Simulation summary

rhombohedral SrPbSSe (R3m)
functional: PBEsol
B0: 53 GPa

In2C3N6 (C2/m), +1.5% uniaxial strain along [100]
functional: PBEsol
strain energy: 0.516 meV per atom
uniaxial stress (tension positive): 0.964 GPa

CdIrF6 (R-3)
functional: r2SCAN
electric field gradient Vzz at Cd: -1.41 ×10²¹ V/m²
asymmetry parameter η of the Cd EFG tensor: 0.00
electric field gradient Vzz at F: 17.4 ×10²¹ V/m²
asymmetry parameter η of the F EFG tensor: 0.11

orthorhombic Bi₂Se₂Te(100) (Immm), 6.4 Å film
functional: r2SCAN
remark: doubtful
E_vac − EF: 5.3 eV

In2Cr3O8 (C2/m)
functional: HSE06
calculated energy band gap: 0.8 eV

GaAlBr4 (Pnna)
functional: r2SCAN+rVV10
electron effective mass: 1.20 m_0

ScZrCu2Sn2 (P3m1), 119Sn Mössbauer spectrum
functional: r2SCAN
average isomer shift relative to CaSnO₃ or SnO₂: 1.57 mm/s

monoclinic K₄As₂O₅ (Cm)
functional: r2SCAN
volume: 19 A^3/atom

Mn3O4F2 (P21/c)
functional: r2SCAN+U
site-resolved magnetic moment (F): 0.03 Bohr magnetons

hexagonal Sc₃CuIn₃Si₂ (P6̄2m)
functional: r2SCAN
⟨q_Bader⟩(Sc): 1.49 e
⟨q_Bader⟩(Cu): -0.76 e
⟨q_Bader⟩(In): -0.25 e
⟨q_Bader⟩(Si): -1.47 e

Sr5Mg4In4 (I4/m)
functional: r2SCAN
(ρλ)_max (worst transport axis): 41.1 ×10⁻¹⁶ Ω m²
charge-current spin polarization Pj: 22 %

cubic Cu₅NiSe₈ (F4̄3m)
functional: PBEsol+DMFT
max. long-lived d moment (PM state): 0.133 Bohr magnetons
largest equal-time local magnetic moment of any d shell: 1.104 Bohr magnetons
mass enhancement factor: 1.072

cubic Fr₂AgSbCl₆ (Fm3̄m)
functional: r2SCAN+rVV10
silver 4d occupation number per atom: 9.9
mean energy of the filled silver 4d states measured from the valence band edge: -2.86 eV
antimony 5s occupation number per atom: 1.9
mean energy of the filled antimony 5s states measured from the valence band edge: -8.05 eV
antimony 5p occupation number per atom: 2.0
chlorine 3p occupation number per atom: 5.6

scheelite zirconium germanate
functional: PBE0
ΔEf: -2.7 eV per atom

lead sulfide (100) covered by magnesium aluminate (100)
functional: r2SCAN+rVV10
minimum interfacial distance: 2.18 Å

cubic LaAg₄Au (F4̄3m)
functional: r2SCAN
unscreened Drude ħω_p: 3.04 eV
ħω of the lowest plasmon: 9.66 eV
−ε′/ε″ (633 nm): 0.47
αs (opaque sample): 39 %
fraction of daylight transmitted by a 10-nm-thick film: 33 %
absorptive part ε2 of the interband dielectric function averaged from 800 to 2500 nm: 37

monoclinic BaIn₁₁Ga (C2/m)
functional: r2SCAN
ωp: 5.38 eV
rms electron group velocity at EF: 8.44 ×10⁵ m/s
figure of merit ρ0λ: 15.2 ×10⁻¹⁶ Ω m²
minimum unscreened plasma frequency: 5.25 eV
max. plasma freq.: 5.52 eV
ρλ product along the best axis: 14.7 ×10⁻¹⁶ Ω m²

scheelite strontium tungstate
functional: HSE06
electron complexity factor (HSE06): 1.2
smallest principal electron effective mass (HSE06): 2.45 m_0
me* (HSE06, heaviest direction): 9.61 m_0
smallest HSE06-calculated vertical energy difference between the electron band and the next band near the CB edge: 0.00 eV
assured Fermi surface complexity factor for electrons from HSE06: 1.2
assured electron DOS mass mde calculated with the HSE06 hybrid functional: 3.19 m_0

orthorhombic Mn₅AgAs₂ (Amm2)
functional: r2SCAN+rVV10
density ρ: 7.03 g cm⁻³
decomposition energy (negative if stable): 89 meV per atom
cohesion energy: 3.53 eV per atom
N(EF): 0.41 per eV per atom

Ti6CrSn2 (P-62m)
functional: r2SCAN
tin 5p occupation number per atom: 3.2
barycentre of the filled part of the Sn 5p band referenced to the Fermi energy: -2.99 eV

monoclinic C₁₀H₁₄MnO₁₂ (C2/c)
functional: r2SCAN+U+rVV10
calculated energy band gap: 2.7 eV

Pd3AuB (C2/m)
functional: r2SCAN
DOS at the Fermi level: 0.32 per eV per atom

monoclinic Li₃(N₂H₄)(BH₄)₃ (P2₁)
functional: r2SCAN
remark: signs depend on the cell's orientation
SHG coefficient d16: -0.12 pm/V
SHG coefficient d23: -0.10 pm/V
SHG coefficient d14: 0.08 pm/V
SHG coefficient d22: 0.04 pm/V

monoclinic NaLi₄AuO₄ (C2/m)
functional: r2SCAN shifted to the HSE06 gap
threshold energy for direct absorption of 1 per micrometer: 3.83 eV
calculated absorption onset relative to the band gap: 0.40 eV
threshold energy for direct absorption of 10 per micrometer: 4.32 eV
direct-transition absorption coefficient α(589 nm): 0.00 per μm
η_max of an ideal 0.5 μm thick solar cell (direct transitions only): 0.5 %

cubic Hg₂₇S₂₆Br (F4̄3m)
functional: HSEsol
net magnetization: 0.0 μ_B/atom

Cs2Ag2CaCl6 (C2/m)
functional: r2SCAN+rVV10
effective electron mass at 9° to the a direction: 0.45 m_0
conduction-band effective mass along b: 0.46 m_0
me* at 9° from the ab-plane normal: 0.60 m_0

rhombohedral BaLa₂Ag₂Sn₂ (R3̄m)
functional: r2SCAN
barium 5p occupation number per atom: 6.0
barycentre of the filled part of the Ba 5p band referenced to the Fermi energy: -14.47 eV
lanthanum 5d occupation number per atom: 2.4
barycentre of the filled part of the La 5d band referenced to the Fermi energy: -2.44 eV
lanthanum 4f occupation number per atom: 0.2
barycentre of the filled part of the La 4f band referenced to the Fermi energy: -1.82 eV

indium antimonide (110) deposited on tricalcium tungstate (010)
functional: r2SCAN+rVV10 with HSE06 band edges
hole barrier from InSb into Ca₃WO₆: 3.55 eV
electron barrier from Ca₃WO₆ into InSb: -0.98 eV

Ti2W3Si4 (P21/c)
functional: r2SCAN
color coordinate L*: 74
CIELAB red-green coordinate a*: 3
b* value: 4
metric chroma C*ab: 5

tetragonal ZrIr₂Ga (I4/mmm), on the lattice of TiIr2Ga
functional: HSE06
lowest optical-branch frequency at the BZ center (negative for an imaginary mode): 156.8 1/cm

brownmillerite La₂Co₂O₅
functional: r2SCAN+U
electron effective mass along the a axis: 0.94 m_0
electron mass parallel to the c-axis: 0.97 m_0
conduction-band effective mass along b: 1.1 m_0

tetragonal ZnGa₂GeN₄ (I4̄2m)
functional: r2SCAN+rVV10
largest longitudinal-mode acousto-optic figure of merit: 4.27 10⁻¹⁵ s³/kg
largest Brillouin scattering figure of merit n⁷p²/ρv: 148.1 10⁻⁹ m² s/kg
mean refractive index change per unit pressure: -4.78 10⁻³ per GPa
maximum stress-optic coefficient: 5.10 per TPa